DFT results

CrIr7 (Fm-3m), +1.5% biaxial strain in the (111) plane by DFT-PBEsol (remark: doubtful) → magnetocrystalline anisotropy energy (MAE, easy axis positive) 0.002 meV/atom
tetragonal GaPd2Fe (P4/mmm, No. 123) by DFT (LDA) (remark: doubtful) → magnetocrystalline anisotropy energy (MAE, easy axis positive) 0.140 meV/atom, MAE density (easy axis if positive) 1.687 MJ/m³